Calculated properties

Q: What does DFT (r2SCAN) give for Nb₃WB₄ in Cm?
A: The atomic volume is 11.1 Å³/atom.